First-principles data

Calculations on recoil-free γ-ray resonance absorption by ruthenium-99 in ZnRu₅W₂B₂ in P4/mbm with r2SCAN meta-GGA yield a ⟨δ⟩ relative to Ru metal of -0.20 mm/s. With r2SCAN meta-GGA, we obtain for recoil-free γ-ray resonance absorption by ruthenium-99 in Ru₃Sr₂O₈ in C2/m a ⟨δ⟩ relative to Ru metal of -0.26 mm/s. Calculations on recoil-free γ-ray resonance absorption by ruthenium-99 in Ru₆CaAs₄ in P6̄m2 with r2SCAN meta-GGA yield a ⟨δ⟩ relative to Ru metal of -0.57 mm/s.